Simulation summary

Compound  Symmetry  Theory  Bulk modulus [GPa]
LaBiAl₂O₆  Imm2  DFT-r2SCAN  166